First-principles data

With SevenNet-l3i5 (machine-learned potential), we obtain for WRuCu2 [Ama2] a cell volume (Z = 4) of 215.7 Å³.
With r²SCAN, we obtain for orthorhombic Zr2TiN3 [Immm] a cell volume (12 atoms) of 135.4 Å³.
With GGA-PBEsol, we obtain for monoclinic CuSe (cupric selenide) [C2/m] a cell volume (Z = 4) of 136.1 Å³.
With GGA-PBEsol, we obtain for PdPtBe2 [I4/mmm] a cell volume of 88.64 Å³, a number of formula units Z of 2 and a volume per atom of 11.08 Å³.
Calculations on orthorhombic ZnInMoO4 [Imma] with r2SCAN+U yield a cell volume (28 atoms) of 346.4 Å³.
With PBE+D3(BJ), we obtain for trigonal In4TeSeS2 [P3m1] a cell volume (8 atoms) of 234.4 Å³.
With r²SCAN, we obtain for orthorhombic Hf2VFeAl2 [Amm2] a cell volume (24 atoms) of 392.2 Å³ and a volume per atom of 16.34 Å³.
Calculations on hexagonal LaCu2Al [P63/mmc] with WC yield a cell volume of 153.2 Å³ and a number of atoms in the cell of 8.